Calculated properties

Crystal; Space group; Functional; Conventional cell volume (Z = 2) [Å³]
LiRu2Si2; I4/mmm; DFT-PBE; 159.1
Ta2S5; Pmm2; DFT-PBEsol; 308.6